Computed values

1. Ga3 N2 P1 (C2): hybrid DFT (HSE06) unit-cell volume 333.9 Å³, number of atoms in the cell 24, volume per atom 13.91 Å³
2. Ir1 Si4 Ti3 (Pm): DFT (PBEsol) unit cell volume (Z = 1) 113.1 Å³
3. Mg6TiS8 (Fm-3m): hybrid DFT (HSE06) cell volume 1101 Å³, number of formula units Z 4
4. β-Y₂NCl₃: DFT (r2SCAN) unit cell volume 552.0 Å³, number of formula units Z 4
5. C19H15NO6S4 (P-1): rVV10 unit-cell volume (Z = 2) 974.7 Å³, volume per atom 10.83 Å³
6. B2 Ta7 (I4̄m2): DFT (r2SCAN) volume of the unit cell 542.2 Å³, number of formula units Z 4, volume per atom 15.06 Å³
7. O1 Se4 Sn1 Sr3 (Immm): DFT (r2SCAN) unit cell volume 467.1 Å³, number of atoms in the cell 18
8. Pt2 Rh7 Y3 (R3̄m): DFT (r2SCAN) cell volume (hexagonal axes) 624.2 Å³, number of formula units Z 3
9. Bi2 Ca1 O6 (Pmn2₁): DFT (PBEsol) unit cell volume (Z = 2) 260.0 Å³, volume per atom 14.44 Å³
10. Ta2ReRu (Fm-3m): MS2 unit cell volume (Z = 4) 250.9 Å³
11. FeB-type titanium monosilicide (Pnma): PET-OMat-S (machine-learned potential) unit cell volume 119.6 Å³, number of atoms in the cell 8
12. O2 Sn1 Zn1 (P4mm): rev-vdW-DF2 unit cell volume (Z = 1) 69.07 Å³
13. Rb1 Te2 Tl1 (P6₃/mmc): PET-OMat-S (machine-learned potential) unit cell volume 312.5 Å³, number of atoms in the cell 8, volume per atom 39.07 Å³
14. Ca1 Nb3 O6 (Immm): hybrid DFT (HSE06) unit cell volume 483.2 Å³, number of formula units Z 4
15. PdIn (P63/mmc): HSEsol+SOC cell volume V (Z = 2) 78.42 Å³
16. kagome FeSn (P6/mmm): DFT (PBE) (remark: not the ground state) unit-cell volume 108.2 Å³, number of formula units Z 3